When tetragonal Ni5RhZn4 (No. 123) is calculated with r²SCAN, the rhodium site moment is 0.87 μ_B.